Computed values

At the PBE level, Nb4MnAs (space group P4/mcc, no. 124) shows a unit-cell volume (12 atoms) of 203.0 Å³.
According to r²SCAN, Mn2Ir3 (space group I4/mmm, no. 139) has a volume of the unit cell of 137.2 Å³, a number of atoms in the cell of 10 and a volume per atom of 13.72 Å³.